First-principles data

1. Ag7Al3 (Pm): r2SCAN meta-GGA plasma frequency 6.78 eV, rms Fermi velocity 10.6 ×10⁵ m/s, resistivity times mean free path 11.8 ×10⁻¹⁶ Ω m², lowest plasma frequency 5.93 eV, highest plasma frequency 7.33 eV, resistivity times mean free path along best axis 10.4 ×10⁻¹⁶ Ω m²
2. Ca3BiO6 (R-3, No. 148): r2SCAN meta-GGA plasma frequency 1.00 eV, rms Fermi velocity 0.91 ×10⁵ m/s, resistivity times mean free path 46.8 ×10⁻¹⁶ Ω m², lowest plasma frequency 0.95 eV, highest plasma frequency 1.02 eV, resistivity times mean free path along best axis 45.3 ×10⁻¹⁶ Ω m²
3. CaLa3Ni8 (R3m): r2SCAN meta-GGA plasma frequency 2.57 eV, rms Fermi velocity 2.60 ×10⁵ m/s, resistivity times mean free path 20.9 ×10⁻¹⁶ Ω m², lowest plasma frequency 2.54 eV, highest plasma frequency 2.58 eV, resistivity times mean free path along best axis 20.4 ×10⁻¹⁶ Ω m²
4. PbZr2O2 (I4/mmm, No. 139): r2SCAN meta-GGA plasma frequency 4.06 eV, rms Fermi velocity 4.63 ×10⁵ m/s, resistivity times mean free path 15.3 ×10⁻¹⁶ Ω m², lowest plasma frequency 1.48 eV, highest plasma frequency 4.86 eV, resistivity times mean free path along best axis 10.8 ×10⁻¹⁶ Ω m²
5. ScAgGa (P63/mmc, No. 194): r2SCAN meta-GGA plasma frequency 5.14 eV, rms Fermi velocity 5.68 ×10⁵ m/s, resistivity times mean free path 11.4 ×10⁻¹⁶ Ω m², lowest plasma frequency 4.19 eV, highest plasma frequency 6.64 eV, resistivity times mean free path along best axis 7.33 ×10⁻¹⁶ Ω m²
6. YNi5B2 (Immm, No. 71): r2SCAN meta-GGA plasma frequency 4.29 eV, rms Fermi velocity 3.98 ×10⁵ m/s, resistivity times mean free path 11.3 ×10⁻¹⁶ Ω m², lowest plasma frequency 3.32 eV, highest plasma frequency 5.03 eV, resistivity times mean free path along best axis 8.90 ×10⁻¹⁶ Ω m²
7. Ni2MnGa (C2/m, No. 12): r2SCAN meta-GGA plasma frequency 5.54 eV, rms Fermi velocity 6.61 ×10⁵ m/s, resistivity times mean free path 12.1 ×10⁻¹⁶ Ω m², lowest plasma frequency 5.39 eV, highest plasma frequency 5.68 eV, resistivity times mean free path along best axis 11.0 ×10⁻¹⁶ Ω m²
8. La2Rh4PtSb3 (P-4m2, No. 115): r2SCAN meta-GGA plasma frequency 3.23 eV, rms Fermi velocity 3.89 ×10⁵ m/s, resistivity times mean free path 20.6 ×10⁻¹⁶ Ω m², lowest plasma frequency 2.14 eV, highest plasma frequency 3.66 eV, resistivity times mean free path along best axis 16.6 ×10⁻¹⁶ Ω m²
9. BaAg2GaSe4 (I222, No. 23): r2SCAN+rVV10 plasma frequency 2.03 eV, rms Fermi velocity 3.09 ×10⁵ m/s, resistivity times mean free path 43.0 ×10⁻¹⁶ Ω m², lowest plasma frequency 1.81 eV, highest plasma frequency 2.22 eV, resistivity times mean free path along best axis 35.3 ×10⁻¹⁶ Ω m²
10. ScTiB4 (Immm, No. 71): r2SCAN meta-GGA plasma frequency 5.01 eV, rms Fermi velocity 6.40 ×10⁵ m/s, resistivity times mean free path 12.8 ×10⁻¹⁶ Ω m², lowest plasma frequency 4.84 eV, highest plasma frequency 5.14 eV, resistivity times mean free path along best axis 12.3 ×10⁻¹⁶ Ω m²
11. Zr3RhPt2In2Al (Amm2, No. 38): r2SCAN meta-GGA plasma frequency 2.97 eV, rms Fermi velocity 4.18 ×10⁵ m/s, resistivity times mean free path 26.3 ×10⁻¹⁶ Ω m², lowest plasma frequency 1.00 eV, highest plasma frequency 4.90 eV, resistivity times mean free path along best axis 10.3 ×10⁻¹⁶ Ω m²
12. TaMo4Si3 (I4/mcm, No. 140): r2SCAN meta-GGA plasma frequency 3.33 eV, rms Fermi velocity 3.21 ×10⁵ m/s, resistivity times mean free path 15.4 ×10⁻¹⁶ Ω m², lowest plasma frequency 2.90 eV, highest plasma frequency 3.53 eV, resistivity times mean free path along best axis 13.5 ×10⁻¹⁶ Ω m²